{"formula": "La2RuSn2", "sg": "C2/m, monoclinic", "xc": "DFT (r2SCAN)", "hull distance [meV atom⁻¹]": 76, "cohesive energy of the solid [eV/atom]": 4.80, "density of states at the Fermi level [per eV per atom]": 0.69, "bare Sommerfeld coefficient [mJ/(mol K²)]": 8.15, "calculated density [g/cm³]": 7.44, "energy of formation including the spin-orbit interaction [eV/atom]": -0.671}
{"formula": "chalcopyrite AgAlSe2", "xc": "DFT (r2SCAN)", "average linear thermal expansion coefficient at 300 K [10⁻⁶/K]": 5.760, "mode-averaged Grüneisen parameter at T = 300 K": 0.658, "constant-pressure heat capacity (Cp) at 300 K [J/(mol K)]": 92.72, "S_298.15 [J/(mol K)]": 151.16}
{"formula": "AgZn2InS4", "sg": "I-42m, tetragonal", "xc": "r²SCAN, harmonic, at constant volume", "harmonic heat capacity C_V at 298 K (r2SCAN) [J/(mol K)]": 182.4}
{"formula": "Ba2BiIrO6", "sg": "Fm-3m, cubic", "xc": "DFT (r2SCAN)", "hull distance [meV atom⁻¹]": 26, "cohesive energy of the solid [eV/atom]": 4.95, "density of states at the Fermi level [per eV per atom]": 0.41, "bare Sommerfeld coefficient [mJ/(mol K²)]": 9.8, "calculated density [g/cm³]": 8.35, "energy of formation including the spin-orbit interaction [eV/atom]": -1.868}
{"formula": "Co4Ga3Ge", "sg": "P4/mmm", "xc": "PBEsol+DMFT", "γ [mJ/(mol K²)]": 33.472}
{"formula": "Ta4Nb3", "sg": "P6/mmm, hexagonal", "xc": "PBEsol+DMFT", "γ [mJ/(mol K²)]": 18.046}
{"formula": "SrGaO", "sg": "R-3m, rhombohedral", "xc": "PET-MAD, harmonic, at constant volume, on a structure that the potential relaxed and DFT didn't", "lattice specific heat C_v at 298 K (harmonic phonons, ML potential) [J/(mol K)]": 68.1}
{"formula": "Rb2Zn(H2P2O7)2·2H2O", "sg": "P-1, triclinic", "xc": "DFT (r2SCAN)", "heat capacity at 50 K and constant volume [J/(mol K)]": 108, "heat capacity at 100 K and constant volume [J/(mol K)]": 208, "heat capacity at 200 K and constant volume [J/(mol K)]": 338, "heat capacity at 298 K and constant volume [J/(mol K)]": 428, "heat capacity at 600 K and constant volume [J/(mol K)]": 589, "heat capacity at 1000 K and constant volume [J/(mol K)]": 670}
{"formula": "AgCu3S3", "sg": "R-3, rhombohedral", "xc": "DFT (r2SCAN)", "hull distance [meV atom⁻¹]": 66, "cohesive energy of the solid [eV/atom]": 3.53, "density of states at the Fermi level [per eV per atom]": 0.77, "bare Sommerfeld coefficient [mJ/(mol K²)]": 12.67, "calculated density [g/cm³]": 5.49}
{"formula": "amorphous Hf44Zr40Y16 oxide", "xc": "r²SCAN+rVV10", "remark": "a learned potential made the glass", "vibrational contribution to the entropy at 300 K [k_B per atom]": 2.38, "ZPE [meV atom⁻¹]": 66.6}
{"formula": "SrRhCuSb2", "sg": "P4/nmm, tetragonal", "xc": "DFT (r2SCAN)", "hull distance [meV atom⁻¹]": 47, "cohesive energy of the solid [eV/atom]": 3.91, "density of states at the Fermi level [per eV per atom]": 0.42, "bare Sommerfeld coefficient [mJ/(mol K²)]": 4.95, "calculated density [g/cm³]": 7.39, "energy of formation including the spin-orbit interaction [eV/atom]": -0.660}
{"formula": "NbZn2Al", "sg": "P4/mmm", "xc": "PBEsol+DMFT", "γ [mJ/(mol K²)]": 2.384}
{"formula": "V3Sn", "sg": "Pm-3n, cubic", "measured": "formation enthalpy = -66.9 kJ/mol (cubic, 298 K)", "xc": "DFT (r2SCAN)", "hull distance [meV atom⁻¹]": 0.0, "cohesive energy of the solid [eV/atom]": 4.47, "density of states at the Fermi level [per eV per atom]": 0.18, "bare Sommerfeld coefficient [mJ/(mol K²)]": 1.68, "calculated density [g/cm³]": 7.10, "energy of formation including the spin-orbit interaction [eV/atom]": -0.147}
{"formula": "HgPuI2", "sg": "R3m, rhombohedral", "xc": "r²SCAN+rVV10", "hull distance [meV atom⁻¹]": 136, "cohesive energy of the solid [eV/atom]": 2.78, "density of states at the Fermi level [per eV per atom]": 0.35, "bare Sommerfeld coefficient [mJ/(mol K²)]": 3.28, "calculated density [g/cm³]": 7.73, "energy of formation including the spin-orbit interaction [eV/atom]": -0.874}
{"formula": "VIr3", "sg": "Pm-3m, cubic", "case": "at 2 GPa", "xc": "PBEsol+DMFT", "γ [mJ/(mol K²)]": 5.300}
{"formula": "Cu2ZnSiTeSe3", "sg": "Cm, monoclinic", "xc": "DFT (r2SCAN)", "heat capacity at 50 K and constant volume [J/(mol K)]": 68.0, "heat capacity at 100 K and constant volume [J/(mol K)]": 129.6, "heat capacity at 200 K and constant volume [J/(mol K)]": 173.6, "heat capacity at 298 K and constant volume [J/(mol K)]": 186.4, "heat capacity at 600 K and constant volume [J/(mol K)]": 196.0, "heat capacity at 1000 K and constant volume [J/(mol K)]": 198.4}
{"formula": "W2Nb", "sg": "Cmcm, orthorhombic", "xc": "PBEsol+DMFT", "γ [mJ/(mol K²)]": 2.985}
{"formula": "X1-Nd2SiO5", "xc": "DFT (r2SCAN)", "entropy of lattice vibrations at 50 K [J/(mol K)]": 11.2, "entropy of lattice vibrations at 100 K [J/(mol K)]": 40.8, "entropy of lattice vibrations at 200 K [J/(mol K)]": 104.0, "entropy of lattice vibrations at 298 K [J/(mol K)]": 157.6, "entropy of lattice vibrations at 600 K [J/(mol K)]": 273.6, "entropy of lattice vibrations at 1000 K [J/(mol K)]": 368.8}
{"formula": "Li4NH", "sg": "I41/a", "xc": "DFT (r2SCAN)", "heat capacity at 50 K and constant volume [J/(mol K)]": 5.4, "heat capacity at 100 K and constant volume [J/(mol K)]": 25.2, "heat capacity at 200 K and constant volume [J/(mol K)]": 69.6, "heat capacity at 298 K and constant volume [J/(mol K)]": 99.0, "heat capacity at 600 K and constant volume [J/(mol K)]": 132.6, "heat capacity at 1000 K and constant volume [J/(mol K)]": 142.8}
{"formula": "glassy Ge–Al–O (28.8 at.% Ge, 5.5 at.% Al and 65.8 at.% O)", "xc": "r²SCAN+rVV10", "remark": "a learned potential made the glass", "vibrational contribution to the entropy at 300 K [k_B per atom]": 2.26, "ZPE [meV atom⁻¹]": 80.4}
{"formula": "LaCuMnSe3", "sg": "P21/m", "xc": "DFT (r2SCAN)", "entropy of lattice vibrations at 50 K [J/(mol K)]": 31.8, "entropy of lattice vibrations at 100 K [J/(mol K)]": 94.8, "entropy of lattice vibrations at 200 K [J/(mol K)]": 184.2, "entropy of lattice vibrations at 298 K [J/(mol K)]": 240.6, "entropy of lattice vibrations at 600 K [J/(mol K)]": 343.8, "entropy of lattice vibrations at 1000 K [J/(mol K)]": 419.4}
{"formula": "HfTiCBr2", "sg": "P3m1, trigonal", "xc": "r²SCAN+rVV10", "hull distance [meV atom⁻¹]": 6, "cohesive energy of the solid [eV/atom]": 5.79, "density of states at the Fermi level [per eV per atom]": 0.19, "bare Sommerfeld coefficient [mJ/(mol K²)]": 2.30, "calculated density [g/cm³]": 7.22, "energy of formation including the spin-orbit interaction [eV/atom]": -1.328}
{"formula": "YPd12B4", "sg": "Im-3, cubic", "xc": "DFT (r2SCAN)", "hull distance [meV atom⁻¹]": 40, "cohesive energy of the solid [eV/atom]": 4.98, "density of states at the Fermi level [per eV per atom]": 0.18, "bare Sommerfeld coefficient [mJ/(mol K²)]": 7.1, "calculated density [g/cm³]": 9.68}
{"formula": "VRh2Ir", "sg": "Cmcm, orthorhombic", "xc": "DFT (r2SCAN)", "hull distance [meV atom⁻¹]": 0.0, "cohesive energy of the solid [eV/atom]": 6.14, "density of states at the Fermi level [per eV per atom]": 0.48, "bare Sommerfeld coefficient [mJ/(mol K²)]": 4.52, "calculated density [g/cm³]": 13.77, "energy of formation including the spin-orbit interaction [eV/atom]": -0.473}
{"formula": "Mg3Sc4Rh", "sg": "P4/mmm, tetragonal", "xc": "PBEsol+DMFT", "γ [mJ/(mol K²)]": 17.072}
{"formula": "SrCo2Ge2", "sg": "Fmmm", "xc": "PBEsol+DMFT", "γ [mJ/(mol K²)]": 6.320}
{"formula": "La11Au4In9", "sg": "Cmmm, orthorhombic", "xc": "DFT (r2SCAN)", "hull distance [meV atom⁻¹]": 0.0, "cohesive energy of the solid [eV/atom]": 4.03, "density of states at the Fermi level [per eV per atom]": 0.67, "bare Sommerfeld coefficient [mJ/(mol K²)]": 38.2, "calculated density [g/cm³]": 8.02, "energy of formation including the spin-orbit interaction [eV/atom]": -0.775}
{"formula": "La2MgAl2", "sg": "Cmmm, orthorhombic", "xc": "DFT (r2SCAN)", "hull distance [meV atom⁻¹]": 64, "cohesive energy of the solid [eV/atom]": 3.68, "density of states at the Fermi level [per eV per atom]": 1.09, "bare Sommerfeld coefficient [mJ/(mol K²)]": 12.85, "calculated density [g/cm³]": 4.25}
{"formula": "WC-type MoN", "sg": "P-6m2", "xc": "PET-OMAD-S (machine-learned potential)", "S_298.15 [J/(mol K)]": 37.90}
{"formula": "YSc2Ga6", "sg": "P6/mmm, hexagonal", "xc": "DFT (r2SCAN)", "hull distance [meV atom⁻¹]": 45, "cohesive energy of the solid [eV/atom]": 3.87, "density of states at the Fermi level [per eV per atom]": 0.36, "bare Sommerfeld coefficient [mJ/(mol K²)]": 7.65, "calculated density [g/cm³]": 5.95}
{"formula": "Pd2Al3 alloyed with Bi at 1 of 12 Al positions", "xc": "DFT (r2SCAN)", "remark": "it fails the test of stability", "ΔV/V on formation from the elements [%]": 0.08, "formation energy [eV/atom]": -0.7088, "reaction energy for formation from competing phases [eV/atom]": 0.0853}
{"formula": "ordered Ta0.5Nb0.5Mn", "sg": "P4/mmm, tetragonal", "xc": "DFT (r2SCAN)", "cohesive energy of the solid [eV/atom]": 5.27, "density of states at the Fermi level [per eV per atom]": 0.27, "bare Sommerfeld coefficient [mJ/(mol K²)]": 1.28, "calculated density [g/cm³]": 11.25, "energy of formation including the spin-orbit interaction [eV/atom]": -0.061}